Compound; Symmetry; Case; Theory; Remark; Work function φ [eV]
Sr2Pd2In; C2/c; (001) surface, ending in half a plane of In over Sr; r²SCAN; -; 2.86
(10-10)-oriented BaCu2Si surface; P63/mmc; 10.7 Å thick film; optB88-vdW; -; 3.12
(10-11)-oriented SrZrAs2 surface; R-3m; terminated by a half-occupied layer of Sr, with As beneath; r2SCAN+rVV10; -; 3.08
Y5Ge6; Cmmm; (151) surface; r²SCAN; -; 3.68
(1 0 1)-oriented MgHf5N5 surface; C2/m; -; r²SCAN; -; 2.66
LiSrCd4; P6/mmm; (10-12) surface; r²SCAN; -; 3.39
(1 1 1)-oriented Ti2NbBi surface; P42/mmc; -; DFT-LDA; -; 4.00
(0 0 1)-oriented NbCrP surface; Pnma; Nb-terminated, with P beneath; r²SCAN; -; 3.97
(0 1 0)-oriented Ba2Cu3O5 surface; Immm; 5.9 Å thick film; BEEF-vdW; -; 4.08
(1 0 0)-oriented MgMnSi surface; P4/nmm; 9.5 Å thick film; r²SCAN; doubtful; 4.14
(1 0 0)-oriented TiCo5 surface; Cmmm; 3.5 Å thick film; BEEF-vdW; doubtful; 4.37
Ca3Cu4Si4; Immm; (114) surface; r²SCAN; -; 3.83
Heusler Rh2MnGe; Fm-3m; (110) surface; r²SCAN; -; 4.68
(1 1 1)-oriented Zr6Rh7Al16 surface; Fm-3m; terminated by 3 Al, with Rh4Al2 beneath; r²SCAN; -; 4.45
(1 0 0)-oriented LaFeSi2 surface; Cmcm; 10.3 Å thick film; r2SCAN+rVV10; -; 3.73